Computed values

Task: estimate the DFT (r2SCAN) result for ZnGeAsP (R3m, #160) (evaluated at temperature T = 300 K) (remark: metallic, and in good metals electrons carry most of the heat; the lattice part leaves out scattering by electrons, so may be too high).
Answer: lattice heat conductivity 22 W/(m·K), lattice thermal conductivity κl in the absence of isotopic disorder 23 W/(m·K), κ_lat (grain size 100 nm) 9.4 W/(m·K), lattice heat diffusivity 12 mm²/s, constant-volume heat capacity 1.76 MJ/(m³ K) and heat-capacity-weighted anharmonic phonon linewidth as a percentage of frequency 0.64

Q: What does DFT (r2SCAN) give for ordered CuAlSe1.5S0.5 (C2, #5) (evaluated at temperature T = 300 K)?
A: The lattice heat conductivity is 5.8 W/(m·K), the lattice thermal conductivity κl in the absence of isotopic disorder is 5.8 W/(m·K), the κ_lat (grain size 100 nm) is 2.4 W/(m·K), the lattice heat diffusivity is 3.2 mm²/s, the constant-volume heat capacity is 1.81 MJ/(m³ K) and the heat-capacity-weighted anharmonic phonon linewidth as a percentage of frequency is 2.4.

Task: estimate the DFT (r2SCAN) result for spinel MgRh2O4 (evaluated at temperature T = 600 K).
Answer: lattice heat conductivity 22 W/(m·K), lattice thermal conductivity κl in the absence of isotopic disorder 22 W/(m·K), κ_lat (grain size 100 nm) 12 W/(m·K), lattice heat diffusivity 6.6 mm²/s, constant-volume heat capacity 3.41 MJ/(m³ K) and heat-capacity-weighted anharmonic phonon linewidth as a percentage of frequency 1.1

Task: estimate the DFT (r2SCAN) result for BaMg3(CO3)4 (R32, #155) (evaluated at temperature T = 300 K).
Answer: lattice heat conductivity 2.6 W/(m·K), lattice thermal conductivity κl in the absence of isotopic disorder 2.6 W/(m·K), κ_lat (grain size 100 nm) 2.3 W/(m·K), lattice heat diffusivity 1.1 mm²/s, constant-volume heat capacity 2.36 MJ/(m³ K) and heat-capacity-weighted anharmonic phonon linewidth as a percentage of frequency 2.4

Q: What does DFT (r2SCAN) give for zinc gallate (Imma, #74) (evaluated at temperature T = 600 K)?
A: The phononic part of the thermal conductivity for heat flow along the crystallographic a axis is 9.0 W/(m·K), the κ_lat (b axis) is 9.1 W/(m·K) and the lattice part of the thermal conductivity along c is 8.4 W/(m·K).

Q: What does DFT (r2SCAN) give for Gd2Hf2O5S2 (I4/mmm, #139) (evaluated at temperature T = 300 K)?
A: The phononic part of the thermal conductivity for heat flow along the crystallographic a axis is 8.4 W/(m·K), the κ_lat (b axis) is 8.4 W/(m·K) and the lattice part of the thermal conductivity along c is 4.1 W/(m·K).

Q: What does DFT (r2SCAN) give for Sb3O4Cl (P2/c) (at 300 K)?
A: The lattice heat conductivity is 1.2 W/(m·K), the lattice thermal conductivity κl in the absence of isotopic disorder is 1.2 W/(m·K), the κ_lat (grain size 100 nm) is 1.1 W/(m·K), the lattice heat diffusivity is 0.66 mm²/s, the constant-volume heat capacity is 1.89 MJ/(m³ K) and the heat-capacity-weighted anharmonic phonon linewidth as a percentage of frequency is 5.6.

Q: What does r2SCAN+rVV10 give for CuAsO4 (C2/m, #12) (evaluated at temperature T = 600 K)?
A: The lattice heat conductivity is 20 W/(m·K), the lattice thermal conductivity κl in the absence of isotopic disorder is 20 W/(m·K), the κ_lat (grain size 100 nm) is 14 W/(m·K), the lattice heat diffusivity is 5.5 mm²/s, the constant-volume heat capacity is 3.56 MJ/(m³ K) and the heat-capacity-weighted anharmonic phonon linewidth as a percentage of frequency is 2.0.